Computed values

| Formula | Space group | Method | Result |
|---|---|---|---|
| PbY5Te4 | I4/m | r2SCAN+rVV10 | resistivity times mean free path along worst axis 23.6 ×10⁻¹⁶ Ω m² |
| Ba3Rh | Cmcm | r2SCAN+rVV10 | resistivity times mean free path along worst axis 51.8 ×10⁻¹⁶ Ω m²; spin polarisation of current 9 % |